BaPd2Zn9 (space group I41/amd) by r2SCAN → volume per atom 16.8 Å^3/atom
AlB2Cr2 (space group Cmmm, orthorhombic) by OFR2 → volume per atom 9.3 Å^3/atom